First-principles data

## MnFe2B4 (Immm), (011) surface, ending in half a plane of Mn over B
r2SCAN results
site-projected magnetic moment of the outermost Mn atoms: 3.10 Bohr magnetons
site-projected magnetic moment of the outermost Fe atoms: 2.16 Bohr magnetons

## GdTi6Sn4 (R-3m), (0001) surface plane, Sn-terminated, with 3 Ti beneath
r2SCAN results
site-projected magnetic moment of the outermost Ti atoms: 1.15 Bohr magnetons
site-projected magnetic moment of the outermost Gd atoms: 7.15 Bohr magnetons

## Gd4Hf3O12 (P-1), (01-2) surface, ending in 2 O over O
r2SCAN results
site-projected magnetic moment of the outermost Gd atoms: 6.85 Bohr magnetons

## CuNbO3F (P-1), (001) surface, ending in O over F
r2SCAN results
site-projected magnetic moment of the outermost Cu atoms: 0.64 Bohr magnetons

## KVP2S7 (C2), (001) surface plane, terminated by a half-occupied layer of K, with S beneath
r2SCAN results
site-projected magnetic moment of the outermost V atoms: 1.69 Bohr magnetons

## CuRuF6 (P-1), (1-11) surface plane, terminated by a half-occupied layer of F, with 2 F and CuRu beneath
r2SCAN results
site-projected magnetic moment of the outermost Cu atoms: 0.66 Bohr magnetons
site-projected magnetic moment of the outermost Ru atoms: 1.17 Bohr magnetons

## Sc2V3O8 (P-1), (010) surface plane, O-terminated, with O and ScV beneath
r2SCAN+U results
site-projected magnetic moment of the outermost V atoms: 0.67 Bohr magnetons

## XA-type Fe2CoSi, (110) surface plane, Fe2CoSi-terminated, with Fe2CoSi beneath
r2SCAN results
site-projected magnetic moment of the outermost Fe atoms: 2.81 Bohr magnetons
site-projected magnetic moment of the outermost Co atoms: 1.44 Bohr magnetons

## Rb2Ni(H2P2O7)2·2H2O (P-1), (010) surface plane, terminated by a half-occupied layer of O, with H and O beneath
r2SCAN+U results
site-projected magnetic moment of the outermost Ni atoms: 1.74 Bohr magnetons

## UCu2Si2 (I4/mmm), (103) surface plane, Cu-terminated, with Si beneath
r2SCAN results
site-projected magnetic moment of the outermost U atoms: 2.36 Bohr magnetons

## TlYbS2 (R-3m), (10-14) surface plane, S-terminated, with TlYb beneath
r2SCAN results
site-projected magnetic moment of the outermost Yb atoms: 0.68 Bohr magnetons

## spinel FeSc2S4, (111) surface plane, terminated by a half-occupied layer of Sc, with Fe beneath
r2SCAN results
site-projected magnetic moment of the outermost Fe atoms: 3.41 Bohr magnetons